DFT-HSE06 run on Hg3TeS2 (space group C2) finished: cell volume = 741.8 Å³, number of atoms in the cell = 24
DFT-r2SCAN run on Ti4GaN2 (space group Cmcm) finished: unit-cell volume = 345.8 Å³, number of formula units Z = 4, volume per atom = 12.35 Å³
DFT-r2SCAN run on Ta9Cd2C9 (space group I4/mmm) finished: volume of the unit cell = 492.0 Å³, number of atoms in the cell = 40
PET-OMat-S (machine-learned potential) run on Eu2Zn3In (space group Cm) finished: cell volume V (Z = 2) = 289.2 Å³
DFT-PBE run on Al4P3N (space group P-43m) finished: volume of the unit cell (Z = 1) = 141.7 Å³
DFT-PBEsol run on Cs2KYBr6 (space group Fm-3m) finished: volume of the unit cell = 1575 Å³, number of atoms in the cell = 40, volume per atom = 39.39 Å³
r2SCAN+rVV10 run on Pd2SnRuTe6 (space group P2/m) finished: volume of the conventional unit cell = 734.4 Å³, number of atoms in the cell = 30
r2SCAN+rVV10 run on NaTlBi2 (space group I4/mmm) finished: unit cell volume = 235.9 Å³, number of formula units Z = 2
GFN1-xTB (tight binding) run on Be3HgTe4 (space group P-43m) finished: unit-cell volume = 190.7 Å³, number of formula units Z = 1
DFT-PBEsol run on SrAg2GeS4 (space group Pmn2_1) finished: unit cell volume = 376.1 Å³, number of formula units Z = 2, volume per atom = 23.51 Å³
DFT-PBEsol run on CoRhNi4Al8 (space group P2/m) finished: unit-cell volume (14 atoms) = 183.7 Å³
r2SCAN+rVV10 run on BaBi2O4 (space group C2/m) finished: unit cell volume = 527.2 Å³, number of atoms in the cell = 28